Simulation summary

Crystal & Symmetry & System & Theory & Remark & Result \\
\hline
Pd$_{9}$GaSn$_{2}$ & I4mm, No. 107 & - & r2SCAN & - & second-order elastic constant C$_{11}$ 213 GPa; second-order elastic constant C$_{12}$ 148 GPa; second-order elastic constant C$_{13}$ 147 GPa; second-order elastic constant C$_{33}$ 214 GPa; second-order elastic constant C$_{44}$ 63.6 GPa; second-order elastic constant C$_{66}$ 62.7 GPa \\
WCo$_{2}$B$_{4}$ & Immm, No. 71 & - & r2SCAN & - & Im ε$_{inter}$ at ħω = 3 eV 14; Im ε$_{inter}$ at ħω = 5 eV 11 \\
PtCrSnO$_{6}$ & P4$_{2}$nm, No. 102 & - & r2SCAN & - & d$_{NN}$(Cr–O) 1.92 Å; d$_{NN}$(Pt–O) 1.98 Å; d$_{NN}$(Sn–O) 2.04 Å \\
Sm$_{2}$O$_{2}$Te(101) on top of SrZnO$_{2}$(001), coincidence cell 2 & - & - & r2SCAN+rVV10 with HSE06 band edges & 4f levels left out & ΔE$_{v}$ (film relative to the substrate) 1.82 eV; ΔE$_{c}$ (film relative to the substrate) -0.0139 eV \\
MoNF$_{3}$ & P$\bar{1}$, No. 2 & - & r2SCAN+rVV10 shifted to the HSE06 gap & - & n (λ = 589 nm, E at 35° to a) 1.79; refractive index at 589 nm at 48° to the c axis 2.06; refractive index n at 39° from [010] (λ = 589 nm) 2.15 \\
Ba$_{2}$Ca$_{3}$Pd$_{4}$ & P2$_{1}$/c, No. 14 & - & r2SCAN & - & Fermi-level density of states 0.40 per eV per atom \\
Ti$_{5}$ZnGa$_{3}$ & P6$_{3}$/mcm, No. 193 & - & r2SCAN & - & occupation n_4p per Ga atom 2.7; DOS-weighted average of E − E$_{F}$ over occupied Ga 4p states -2.40 eV \\
PaI$_{3}$Br & C2/m, No. 12 & - & r2SCAN+rVV10 & - & average Pa Bader charge 2.15 e; average I Bader charge -0.51 e; average Br Bader charge -0.61 e \\
Cs$_{2}$AsSe$_{2}$ & P2$_{1}$/c, No. 14 & - & r2SCAN+rVV10 & - & net magnetic moment μ 0.00 Bohr magnetons per atom \\
Sr$_{4}$Ir & Fdd2, No. 43 & - & r2SCAN & - & calculated band gap 0.00 eV \\
LaYRu$_{2}$Si$_{2}$ & P4mm, No. 99 & - & PBEsol & - & lowest zone-center optical phonon frequency (negative if imaginary) 110.9 cm^-1; phonon-limited in-plane resistivity ρ$_{ab}$ at room temperature 79.26 μΩ cm; ρ$_{c}$ (phonon-limited, 300 K) 46.01 μΩ cm; EPC constant λ 0.429; conduction-electron mean free path at room temperature 2.910 nm \\
Rh$_{2}$Ir$_{9}$Pt & P4/mmm, No. 123 & - & r2SCAN & - & unscreened Drude plasma energy 8.95 eV; unscreened plasma energy (minimum over polarisation directions) 8.67 eV; Q$_{LSP}$ (−ε′/ε″) at 633 nm 0.73; percentage of solar radiation absorbed by an opaque slab 19 %; daylight transmittance of a 10 nm film 9 %; energy width ΔE of the hyperbolic window 0.00 eV \\
fluorite protactinium(IV) oxide & - & (110) facet, 9.5 Å thick film & PBEsol & - & work function Φ 2.13 eV \\
Sr$_{3}$Zn$_{2}$Ge$_{4}$ & C2/m, No. 12 & - & r2SCAN & - & electron-phonon interaction constant λ$_{el}$-ph 0.38; share of the total EPC constant due to the three lowest-frequency phonon branches 32 %; superconducting transition temperature 0.12 K; T$_{c}$ (anisotropic) 0.41 K; McMillan superconducting critical temperature 0.14 K; Allen-Dynes superconducting critical temperature 0.14 K \\
Nb$_{2}$AuSn & I4/mmm, No. 139 & - & r2SCAN & - & 450 nm reflectance 52 %; 550 nm reflectance 52 %; 633 nm reflectance 51 %; 650 nm reflectance 52 % \\
RbDy(CO$_{3}$)$_{2}$ & C2/c, No. 15 & - & HSE06 & 4f levels left out & calculated band gap 6.29 eV \\
MgV$_{4}$Ru$_{5}$ & P4/mmm, No. 123 & - & r2SCAN+SOC & - & magnetic anisotropy energy (MAE) 0.019 meV per magnetic atom; spin contribution to the magnetization 0.12 T \\
Na(110)/SmRh(110) stack & - & - & r2SCAN+rVV10 & - & work of separation W$_{sep}$ 1.03 J/m2; smallest cross-interface atomic separation 2.84 Å; contact potential across the interface -0.530 eV \\
Cd$_{2}$Pb$_{2}$ZnSe$_{5}$ & R3m, No. 160 & at the lattice parameters of Cd$_{2}$Hg$_{2}$ZnSe$_{5}$ & HSE06 & - & calculated minimum vertical band gap 1.765 eV \\
CrCuGa$_{2}$ & P4/mmm, No. 123 & - & r2SCAN & - & resistivity × MFP, worst axis 17.1 ×10⁻¹⁶ Ω m² \\
CdV$_{3}$O$_{7}$ & Pnma, No. 62 & - & r2SCAN+U & - & magnetization 0.25 T \\
Tl2HfBr2I4 & C2/m & - & LDA & - & volume per atom 32.4 Å3/atom \\
Ge$_{2}$O$_{3}$ & R$\bar{3}$, No. 148 & - & r2SCAN+rVV10 & - & d$_{NN}$(Ge–O) 1.88 Å \\
chalcopyrite magnesium silicon diphosphide & - & XPS Mg 2p signal, reference: magnesium, in space group 194 & r2SCAN & - & core-level-to-VBM binding energy difference 49.11 eV; BE shift -0.39 eV; ΔBE (initial-state contribution) -1.34 eV; core-hole screening contribution to the binding energy shift 0.95 eV \\
MgZrZnGa & Pmmm & - & r2SCAN & - & real part of the dielectric function at 633 nm 5.3; imaginary part of the dielectric function at 633 nm 16 \\
CdZn$_{3}$S$_{3}$Te & Cm, No. 8 & - & PET-OMAD-S (machine-learned potential) & - & volume per atom 22.6 Å3/atom \\
zincblende beryllium sulphide & - & -1% (110) biaxial strain & HSE06 & without LO-TO splitting & highest phonon wavenumber at q = 0 (without LO–TO splitting) 598 cm^-1 \\
SrVNiAs2 & I-4m2 & - & r2SCAN & - & elastic modulus C$_{13}$ 50.52 GPa; elastic modulus C$_{33}$ 84.62 GPa; elastic modulus C$_{44}$ 24.58 GPa; maximum local spin moment 1.554 Bohr magnetons; Poisson's ratio (Hill) 0.302; longitudinal acoustic velocity (polycrystalline average) 4.395 km s⁻¹ \\
HfCuGe & I4/mmm & - & r2SCAN & without LO-TO splitting & highest phonon wavenumber at q = 0 (without LO–TO splitting) 239 cm^-1 \\
RhCu$_{3}$Zn$_{6}$ & P2$_{1}$/m, No. 11 & - & r2SCAN & - & resistivity × MFP, worst axis 18.1 ×10⁻¹⁶ Ω m² \\
ScMg2Cu3 & P4/mmm & - & r2SCAN & - & absolute value of the nuclear quadrupole coupling constant of magnesium 0.919 MHz; highest Mg NQR frequency 0.276 MHz \\
LiBaZr2F11 & I4/m & - & r2SCAN & - & calculated smallest direct gap 6.72 eV \\